r2SCAN+U run on LiNpClF4 [C2/m] finished: absolute value of the spin moment μS at the Np site (SOC included) = 2.41 Bohr magnetons, total spin magnetization with SOC = 2.87 μB per formula unit
DFT-r2SCAN run on MgAlON [Pca21], at 300 K finished: third-order force as a percentage of the second-order force for classical thermal displacements = 14, percentage of the inverse lifetime of heat-carrying phonons due to four-phonon collisions = 3, percentage of κ_lat carried by phonon coherences = 1
r2SCAN+SOC run on Mg2Ga2Te5 [P-3m1] finished: r2SCAN band gap with spin-orbit coupling = 0.21 eV
DFT-r2SCAN run on delta-TaNi3, (010) facet, outermost layer 2 Ni, subsurface TaNi finished: E_vac − EF = 4.67 eV
rMS-RPBEl run on Mo12Co3Ir [Fm-3] finished: theoretical E_gap = 0.00 eV
r2SCAN+rVV10 run on MgGaAlTe4 [I-4] finished: mass density = 4.66 g/cm^3, energy relative to the most stable decomposition products = 2 meV/atom, cohesive energy (E_coh) = 3.29 eV/atom
vdW-DF2 run on Ta8CuAuAlGa [P422] finished: density of states N(E) averaged over approximately EF ± 0.4 eV = 0.723 states/eV per atom
r2SCAN+rVV10 with HSE06 band edges run on alpha-titanium nitride iodide, Ti vacancy (remark: further charges may be stable) finished: ε(2−/2+) − Ev = 0.09 eV, Ec − ε(2−/2+) = 0.46 eV, ε(3−/2−) − Ev = 0.12 eV, Ec − ε(3−/2−) = 0.43 eV
DFT-PBEsol run on In3BN2P2 [P3m1], at 6 GPa finished: atomic volume = 15.9 Å3/atom
DFT-r2SCAN run on hexagonal barium aluminum oxide [P63], at 300 kelvin finished: median phonon MFP for thermal transport = 0.97 nm, median group speed of heat-conducting phonon modes = 1.8 km s⁻¹, median τph (heat carriers) = 0.57 ps
r2SCAN+rVV10 shifted to the HSE06 gap run on K3Sm2AcSe6 [C2/m] finished: index of refraction at 589 nm for light polarized perpendicular to the ab-plane = 2.28, RI at 589 nm (along b) = 2.44, real part of the refractive index for E ∥ a at 589 nm = 2.44
DFT (LDA) run on 3R-LaCuO2 finished: wavenumber of the lowest-lying optical phonon at the Brillouin zone centre (negative if imaginary) = 117.6 cm^-1
DFT-HSE06 run on Na2HgSiS4 [I-42m], in the unit cell of Na2HgSiSe4 finished: wavenumber of the lowest-lying optical phonon at the Brillouin zone centre (negative if imaginary) = 46.84 cm^-1
r2SCAN+rVV10 run on Rb6OSI2 [Fm-3m] finished: distance to the convex hull = 61 meV/atom, cohesive energy (E_coh) = 2.74 eV/atom, mass density = 3.38 g/cm^3, energy of formation including the spin-orbit interaction = -1.349 eV/atom
DFT-r2SCAN run on HfMoRu [P2/m] finished: atomic volume = 16.4 Å3/atom
r2SCAN with HSE06 band edges run on dialuminum triselenide [Cc], F substitutional on Se, 4a position with (x, y, z) = (0.2, 0.09, 0.63) finished: number of unpaired electrons in the +1 charge state = 0.00, number of unpaired electrons in the 0 charge state = 1, number of unpaired electrons in the -1 charge state = 0.00
DFT-r2SCAN run on La2PdPt4Al3 [P-4m2] finished: average atomic basin volume of lanthanum from Bader analysis = 20.7 Å^3, average atomic basin volume of palladium from Bader analysis = 19.9 Å^3, average atomic basin volume of platinum from Bader analysis = 27.4 Å^3, average atomic basin volume of aluminum from Bader analysis = 7.8 Å^3
r2SCAN+rVV10 run on Fr2NaAlAs2 [Ibam] finished: distance to the convex hull = 0.0 meV/atom, mass density = 5.65 g/cm^3, energy of formation including the spin-orbit interaction = -0.714 eV/atom
DFT-PBEsol run on Ni6ZnPb [P-6m2] finished: ΔHf = 0.02 eV/atom
DFT-r2SCAN run on Mn3Sn [Pmmn] finished: Sn magnetic moment = -0.06 Bohr magnetons
DFT-r2SCAN run on CsCl-type PdAl, sheared by +2.25% between the [110] and [001] axes finished: wavenumber of the lowest-lying optical phonon at the Brillouin zone centre (negative if imaginary) = 223.3 cm^-1
DFT-r2SCAN run on BaCd [Pm-3m] finished: density of states at the Fermi level = 0.71 per eV per atom
HSE06+BSE run on C3H9ClSi [P21/m], +3% equibiaxial strain in (100), other strain components zero finished: binding energy Eb of the lowest-energy direct exciton = 1.644 eV, energy of the lowest optically active exciton = 5.497 eV, refractive index at λ = 589 nm from the Bethe–Salpeter equation = 1.667
DFT-r2SCAN run on BaLa2Ta2N6 [I4/mmm] finished: K0 = 135 GPa